{"compound": "α-cuprous aluminum chloride", "system": "O_{Cl} defect, in the growth that favours it most", "method": "r²SCAN with HSE06 band edges", "formation energy ΔEf with the Fermi level at the center of the bandgap [eV]": 1.78}
{"compound": "Sr4Hf2.286Ti0.714O10", "space_group": "I4/mmm", "system": "random-alloy phase", "method": "r²SCAN", "enthalpy of mixing [meV per atom]": -2.8, "regular-solution coefficient of the mixing energy [eV per shared site]": -0.086, "density [g/cm³]": 6.67, "volume expansion relative to Vegard's rule [%]": -0.5}
{"compound": "Au1 Ga1 Te2", "space_group": "I-42d", "system": "on the lattice of AgGaTe2", "method": "PET-OMat-S (machine-learned potential)", "lowest zone-center optical phonon frequency (negative if imaginary) [cm-1]": 19.00}
{"compound": "alpha-Al4SiC4", "system": "B_{Si} defect", "method": "r²SCAN with HSE06 band edges", "remark": "further charges may be stable", "PL FWHM (300 K, electron capture, initial charge 0) [eV]": 0.52}